Computed values

r2SCAN run on Sc5SbS4 in No. 71 finished: S 3p PDOS per atom integrated over occupied states = 4.8, barycentre of the filled part of the S 3p band referenced to the Fermi energy = -5.53 eV
r²SCAN+rVV10 shifted to the HSE06 gap run on TmHoCs2Se4 in No. 10 (remark: 4f levels left out) finished: calculated absorption onset relative to the band gap = 0.77 eV, optical absorption edge at 10 μm⁻¹ (direct transitions only) = 3.43 eV, direct optical absorption coefficient α at λ = 589 nm = 0.00 per μm, photovoltaic efficiency limit of a 0.5 μm film from direct optical transitions = 1.6 %